Simulation summary

| compound | space group | method | remark | result |
|---|---|---|---|---|
| MgCuSTe | Cc | SevenNet-0 (machine-learned potential) | doubtful: it relaxed to a cell whose proportions differ from the given one's by over 8% | volume of the conventional unit cell (16 atoms) 389.9 Å³ |
| Li3Sb(OH)6Cl2 | R-3m | r2SCAN+rVV10 | - | unit-cell volume (hexagonal axes) 563.2 Å³; number of atoms in the cell 54 |
| BaB6 | Pm-3m | MS0 | - | unit cell volume (Z = 1) 77.14 Å³ |
| NbV2Pd3 | P4/mmm | MACE-MPA-0 (machine-learned potential) | - | unit cell volume 89.46 Å³; number of atoms in the cell 6 |
| Rb3IrF6 | P2_1/c | r²SCAN | - | cell volume 379.8 Å³; number of formula units Z 2 |
| K2Si4O9 | C2 | r2SCAN+rVV10 | - | volume of the conventional unit cell (30 atoms) 470.1 Å³ |
| AgZnScF6 | P-31c | r²SCAN | - | unit cell volume 256.9 Å³; number of formula units Z 2 |
| Mg4TiN4 | P-1 | r²SCAN | - | unit-cell volume (Z = 2) 213.7 Å³; volume per atom 11.87 Å³ |
| Cu2CdIn2Se5 | Cm | r²SCAN | - | cell volume V 508.0 Å³; number of formula units Z 2 |
| ScRhNiCd | F-43m | HSEsol | - | unit cell volume 243.5 Å³; number of formula units Z 4; volume per atom 15.22 Å³ |
| BaCo2In3 | Cmcm | r²SCAN | - | unit cell volume (24 atoms) 547.0 Å³; volume per atom 22.79 Å³ |
| Sr2La4P3O2 | I4/mmm | r2SCAN+rVV10 | - | unit-cell volume 548.2 Å³; number of atoms in the cell 22; volume per atom 24.92 Å³ |
| LuPtP | P-6m2 | MS0 | - | unit cell volume (3 atoms) 53.49 Å³ |
| Y6N3S2O | C2/m | HSE12s+SOC | - | cell volume (Z = 2) 392.9 Å³ |
| WVN2 | P3m1 | GGA-PBEsol | - | unit cell volume 74.50 Å³; number of atoms in the cell 8 |
| ordered Hf0.5Zr0.5W2 | F-43m | r²SCAN | - | cell volume 440.4 Å³; number of atoms in the cell 24; volume per atom 18.35 Å³ |
| Ca4Mn3O3(BO3)3(CO3) | P63 | r2SCAN+U | - | unit cell volume (52 atoms) 575.1 Å³; volume per atom 11.06 Å³ |
| NiGaAlO4 | Imma | r²SCAN | - | unit cell volume 269.6 Å³; number of formula units Z 4; volume per atom 9.630 Å³ |
| W2O5Cl2 | Fmm2 | r2SCAN+D4 | - | volume of the unit cell (Z = 4) 641.2 Å³; volume per atom 17.81 Å³ |
| HfIrNi2Ge2 | P4mm | r²SCAN | - | unit cell volume (Z = 1) 85.41 Å³ |
| BaRh2Sn | R-3m | GGA-PBEsol | - | unit cell volume (hexagonal axes, Z = 3) 294.9 Å³ |
| Cs3AuSn4 | Pmmn | r²SCAN | - | cell volume 702.4 Å³; number of formula units Z 2 |
| NiTi | P-3 | EAM (force field) | doubtful | volume of the unit cell (Z = 9) 254.7 Å³ |
| HfPdGa | P-6m2 | PET-OMat-S (machine-learned potential) | - | unit-cell volume 51.63 Å³; number of atoms in the cell 3; volume per atom 17.21 Å³ |